{"compound": "Pt4Cu3Sb", "space_group": "I4/mmm", "method": "r²SCAN", "total magnetization [μB per formula unit]": 0.00}
{"compound": "pyrite-type MgTe2", "space_group": "Pa-3", "method": "HSE", "total magnetization [μB per formula unit]": 0.00}
{"compound": "Mn6 Sc1 Sn6", "space_group": "P6/mmm, #191", "method": "r²SCAN", "remark": "the magnetic order is undecided", "total magnetization [μB per formula unit]": 0.00}
{"compound": "Cd2 Mg1 Sr1", "space_group": "Fm-3m, #225", "method": "r²SCAN", "total magnetization [μB per formula unit]": 0.00}
{"compound": "Ca2 O10 Si2 Ti1 Zr1", "space_group": "P-1, #2", "method": "r2SCAN+rVV10", "total magnetization [μB per formula unit]": 0.00}
{"compound": "As1 Cd1 Na1", "space_group": "Pnma, #62", "method": "r2SCAN+rVV10", "total magnetization [μB per formula unit]": 0.00}
{"compound": "Np1 Se2", "space_group": "P4/nmm, #129", "method": "r²SCAN", "remark": "another spin order may be lower", "total magnetization [μB per formula unit]": 3.89}
{"compound": "Cr1 F12 Ir1 K6", "space_group": "R-3m, #166", "method": "GGA-PBE", "remark": "another spin order may be lower", "total magnetization [μB per formula unit]": 3.0}
{"compound": "Ga1 Mg1 Pt2", "space_group": "I4/mmm, #139", "method": "r²SCAN", "total magnetization [μB per formula unit]": 0.00}
{"compound": "NaCl-type InTe", "method": "r2SCAN+rVV10", "total magnetization [μB per formula unit]": 0.00}
{"compound": "Zr2TcRu", "space_group": "Fm-3m", "method": "r²SCAN", "total magnetization [μB per formula unit]": 0.00}
{"compound": "Al8 Fe4 U1", "space_group": "I4/mmm, #139", "method": "LDA", "total magnetization [μB per formula unit]": 5.51}